Computed values

compound  space group  system  method  result
RbWOBr4  C2/m  -  r²SCAN+U+rVV10  Néel transition temperature 4.7 K; mean-field critical temperature 18 K; Curie–Weiss temperature 15 K; energy span of the magnon dispersion 18 meV; maximum spin-wave velocity 1.6 km/s
TbNiIn  P-62m  -  r2SCAN  Vzz at the In nucleus -3.64 ×10²¹ V/m²; EFG asymmetry (In) 0.30; absolute value of eQV_zz/h at the indium nucleus 67.9 MHz; highest In NQR frequency 11.2 MHz
ordered In0.25Al0.75Sb0.25As0.75  P3m1  in the GaAl3SbAs3 lattice  PET-OMAD-S (machine-learned potential)  minimum optical phonon frequency ω_min at the Γ point (imaginary modes negative) 36.05 cm-1
RbLiWS4  P21/m  -  r²SCAN+rVV10  energy above the ground-state hull 62 meV per atom; E_coh 4.35 eV per atom; mass density 3.62 g/cm³; formation enthalpy with spin-orbit coupling -1.034 eV per atom